CrTiSbO₆ (#102); Boltzmann equation in r2SCAN+U; share of the lattice thermal conductivity that is tunnelling between modes at 300 K by the Boltzmann equation in r2SCAN+U: 2.11 %; mean width of the phonons, as a share of their frequency, in r2SCAN+U at 300 K: 1.0 %